Computed values

compound	symmetry	system	functional	remark	highest stable charge [e]	lowest stable charge [e]
diamond cubic Si	Fd-3m	selenium-zinc pair (Se_Si–Zn_Si)	DFT-HSE06	shallow levels aren't counted	1	0